DFT results

compound	space group	case	theory	remark	result
CoSnS	P2₁/c	-	r2SCAN	-	principal component of the electric field gradient at the cobalt site -4.98 ×10²¹ V/m²; electric field gradient asymmetry η at the cobalt nucleus 0.29; size of the Co NMR quadrupolar coupling CQ 50.6 MHz; position of the highest-frequency peak in the cobalt NQR spectrum 10.7 MHz; principal component of the electric field gradient at the tin site 19.5 ×10²¹ V/m²; electric field gradient asymmetry η at the tin nucleus 0.64
barium indium niobate	Fm-3m	electron carriers	r²SCAN+SOC	-	thermopower at 600 K for a doping level of 1e+18 cm⁻³ -808 uV/K; thermopower at 600 K for a doping level of 1e+19 cm⁻³ -610 uV/K; thermopower at 600 K for a doping level of 1e+20 cm⁻³ -412 uV/K; thermopower at 600 K for a doping level of 1e+21 cm⁻³ -216 uV/K
(10-1)-oriented Na₄CoO₄ surface	P-1	top layer Na, then NaO, from the bulk band edges	HSE06	-	conduction band minimum below the vacuum level 1.3 eV
ReTe2	P-1	-	r²SCAN+SOC	The undoped crystal's own electrons and holes change the coefficient by 10 μV/K or more up to 10¹⁹ per cm³ at 600 K and up to 10²⁰ at 900 K, and the second set's often at heavier doping and lower temperature too. Those values hang on the gap, and on giving electrons and holes the same relaxation time. r2SCAN usually makes a gap too narrow. HSE06 gives these bands a gap of 0.81 eV	Seebeck coefficient α without doping (third most conductive axis, T = 300 K) 26 uV/K; Seebeck coefficient α without doping (third most conductive axis, T = 600 K) 95 uV/K; Seebeck coefficient α without doping (third most conductive axis, T = 900 K) 109 uV/K
CeS	Fm-3m	-	r2SCAN	metallic, and in good metals electrons carry most of the heat	bulk/shear modulus ratio 1.68; longitudinal speed of sound 4.81 km s⁻¹; transverse speed of sound 2.77 km s⁻¹; average speed of sound 3.08 km s⁻¹; Debye temperature 316 K; minimum lattice thermal conductivity 0.68 W/(m·K)
pyrite-type palladium diantimonide	-	p-type conduction	r²SCAN+SOC	The undoped crystal's own electrons and holes change the coefficient by 10 μV/K or more up to 10²¹ per cm³ at 300 K, up to 10²¹ at 600 K and up to 10²¹ at 900 K, and the second set's often at heavier doping and lower temperature too. Those values hang on the overlap, and on giving electrons and holes the same relaxation time. HSE06 gives these bands no gap	thermopower at 300 K for a doping level of 1e+18 cm⁻³ 21 uV/K; thermopower at 300 K for a doping level of 1e+19 cm⁻³ 21 uV/K; thermopower at 300 K for a doping level of 1e+20 cm⁻³ 21 uV/K; thermopower at 300 K for a doping level of 1e+21 cm⁻³ 18 uV/K
WFeSi	F-43m	-	r2SCAN	-	V/N 14 Å3/atom
Bi₂MgSe₄	R-3m	H interstitial defect, in the growth that favours it most	r²SCAN+rVV10 with HSE06 band edges	-	E_f(q = +1, EF = E_VBM) 0.86 eV; E_f(q = -1, EF = E_VBM) 2.62 eV
CeYSe₃	Cmcm	-	r²SCAN+rVV10	-	average QTAIM charge of Ce 1.83 e; average QTAIM charge of Y 1.95 e; average QTAIM charge of Se -1.26 e
Sr2Pd4AgGa3	P-4m2	-	r2SCAN	-	shear modulus 16.6 GPa; Young's modulus 46.7 GPa; negative ratio of transverse to axial strain 0.41; ρ 7.52 g cm⁻³; B 84.3 GPa; Ranganathan–Ostoja-Starzewski anisotropy index 1.2
SrNi₂As₂	I4/mmm	-	r2SCAN	-	shear modulus 33 GPa; Young's modulus 84 GPa
TaNb3AsP3	Cm	at 15 GPa	r2SCAN	-	V/N 15 Å3/atom
BaAuZn₂	R3m	on the lattice of BaCuZn2	PBEsol+SOC	-	density of states within about 0.2 eV of the Fermi energy 0.552 states/eV per atom; mean Fermi velocity ⟨vF⟩ 5.428 10⁵ m/s
Hf₅Co₄In	P4/mmm	-	r2SCAN	-	V/N 17 Å3/atom
Hf₃Ge₂	P4/mbm	Ru at the Ge position, 1 in 12	rev-vdW-DF2	doubtful: it includes the strain energy of another functional's geometry	ΔE_sub 1.1 eV
LuNa2GaS4	I-4	-	HSE06	-	ρ 3.313 g cm⁻³; mean NN distance 2.449 Å; lattice parameter along the a axis 6.339 Å; lattice parameter c 10.45 Å; Na-site bond length averaged over the 4 nearest neighbours 2.798 Å